DFT results

Task: estimate the r2SCAN meta-GGA result for the (010) surface of LaAu (Cmcm) (ending in La over Au).
Answer: outward displacement of the outermost La atoms relative to the slab centre -0.04 angstrom

Q: What does r2SCAN+U give for the (121) surface of LaCrO3 (Pnma) (ending in 4 O over O)?
A: The outward displacement of the outermost O atoms relative to the slab centre is -0.23 angstrom.

Task: estimate the r2SCAN meta-GGA result for the orthorhombic Y5Co5Ga(011) surface (Cmcm) (outermost layer Co, subsurface Y, Y, YCo2, Y and YCo2).
Answer: outward displacement of the outermost Co atoms relative to the slab centre -0.36 angstrom

Task: estimate the r2SCAN meta-GGA result for the (101) surface of Mn8N (I4/mmm) (ending in half a plane of N over 3 Mn).
Answer: outward displacement of the outermost N atoms relative to the slab centre -1.03 angstrom

Task: estimate the r2SCAN meta-GGA result for the (11-20) surface of AgInS2 (R-3m) (ending in AgInS2 over AgInS2).
Answer: outward displacement of the outermost Ag atoms relative to the slab centre -1.42 angstrom and outward displacement of the outermost In atoms relative to the slab centre -0.21 angstrom

Task: estimate the r2SCAN meta-GGA result for the tetragonal EuCo2As2(001) surface (I4/mmm) (outermost layer half a layer of Eu, subsurface As).
Answer: outward displacement of the outermost Eu atoms relative to the slab centre -0.32 angstrom

Task: estimate the r2SCAN meta-GGA result for the inverse Heusler Fe2CoGe(100) surface (outermost layer half a layer of FeGe, subsurface FeCo).
Answer: outward displacement of the outermost Fe atoms relative to the slab centre -0.12 angstrom and outward displacement of the outermost Ge atoms relative to the slab centre -0.06 angstrom

Q: What does r2SCAN meta-GGA give for the cubic MgPd2Cu(100) surface (Fm-3m) (outermost layer half a layer of Pd, subsurface MgCu)?
A: The outward displacement of the outermost Pd atoms relative to the slab centre is -0.23 angstrom.

Task: estimate the r2SCAN meta-GGA result for the cubic Co2VGa(110) surface (Fm-3m) (outermost layer Co2VGa, subsurface Co2VGa).
Answer: outward displacement of the outermost Co atoms relative to the slab centre -0.10 angstrom, outward displacement of the outermost V atoms relative to the slab centre -0.05 angstrom and outward displacement of the outermost Ga atoms relative to the slab centre 0.14 angstrom

Task: estimate the r2SCAN meta-GGA result for the anti-NiAs-type RhB(0001) surface (outermost layer half a layer of B, subsurface Rh).
Answer: outward displacement of the outermost B atoms relative to the slab centre -0.29 angstrom

Task: estimate the r2SCAN meta-GGA result for the tetragonal LaMgNiSn2(100) surface (P4/nmm) (outermost layer LaMgNiSn2, subsurface LaMgNiSn2).
Answer: outward displacement of the outermost La atoms relative to the slab centre -0.21 angstrom, outward displacement of the outermost Mg atoms relative to the slab centre 0.06 angstrom, outward displacement of the outermost Ni atoms relative to the slab centre -0.18 angstrom and outward displacement of the outermost Sn atoms relative to the slab centre 0.14 angstrom

Q: What does r2SCAN+rVV10 give for the hexagonal KZnAs(11-24) surface (P6_3/mmc) (outermost layer KZnAs, subsurface KZnAs)?
A: The outward displacement of the outermost K atoms relative to the slab centre is 0.35 angstrom, the outward displacement of the outermost Zn atoms relative to the slab centre is -0.49 angstrom and the outward displacement of the outermost As atoms relative to the slab centre is 0.19 angstrom.